DFT results

## WRh2Ir (Cmcm, no. 63)
r²SCAN results
E_hull: 3 meV per atom
cohesive energy: 6.81 eV/atom
density of states at the Fermi energy: 0.68 per eV per atom
bare electronic specific heat coefficient γ: 6.44 mJ/(mol K²)
mass density: 17.04 g/cm^3
formation energy per atom including spin-orbit coupling: -0.312 eV/atom

## rock-salt AmN
r²SCAN results
E_hull: 0.0 meV per atom
cohesive energy: 4.84 eV/atom
density of states at the Fermi energy: 1.02 per eV per atom
bare electronic specific heat coefficient γ: 4.80 mJ/(mol K²)
mass density: 13.64 g/cm^3
formation energy per atom including spin-orbit coupling: -1.411 eV/atom
experiment: density = 13620 kg/m³ (298 K)

## La5Sb4S (Immm, no. 71)
r²SCAN+rVV10 results
E_hull: 25 meV per atom
cohesive energy: 5.22 eV/atom
density of states at the Fermi energy: 0.28 per eV per atom
bare electronic specific heat coefficient γ: 6.5 mJ/(mol K²)
mass density: 6.12 g/cm^3
formation energy per atom including spin-orbit coupling: -1.688 eV/atom

## Ti6MnGa3 (P21/m, no. 11)
r²SCAN results
E_hull: 71 meV per atom
cohesive energy: 4.34 eV/atom
density of states at the Fermi energy: 0.50 per eV per atom
bare electronic specific heat coefficient γ: 11.8 mJ/(mol K²)
mass density: 5.96 g/cm^3

## Zr3BN (Cmcm, no. 63)
r²SCAN results
E_hull: 74 meV per atom
cohesive energy: 6.68 eV/atom
density of states at the Fermi energy: 0.54 per eV per atom
bare electronic specific heat coefficient γ: 6.30 mJ/(mol K²)
mass density: 6.60 g/cm^3

## La3AgN (Pnma, no. 62)
r²SCAN+rVV10 results
E_hull: 0.0 meV per atom
cohesive energy: 4.90 eV/atom
density of states at the Fermi energy: 0.62 per eV per atom
bare electronic specific heat coefficient γ: 7.30 mJ/(mol K²)
mass density: 6.95 g/cm^3

## Sr3Ni2CmO8 (Amm2, no. 38)
r²SCAN+U results
E_hull: 13 meV per atom
density of states at the Fermi energy: 0.11 per eV per atom
bare electronic specific heat coefficient γ: 0.30 ×10⁻⁴ k_B/K per atom
mass density: 7.10 g/cm^3
net magnetic moment: 8 μB per formula unit
formation energy per atom including spin-orbit coupling: -2.395 eV/atom

## Nb2Ru5SiB2 (P4/mbm)
r²SCAN results
E_hull: 0.0 meV per atom
cohesive energy: 6.79 eV/atom
density of states at the Fermi energy: 0.33 per eV per atom
bare electronic specific heat coefficient γ: 7.7 mJ/(mol K²)
mass density: 9.85 g/cm^3